alpha-Ga₄GeO₈ was studied in the study of doping limits (r²SCAN, against HSE06's band edges), where its n-type Fermi-level pinning position below the conduction band edge equals 0.38 eV and its lowest Fermi level attainable by p-type doping, referenced to the VBM equals 2.16 eV.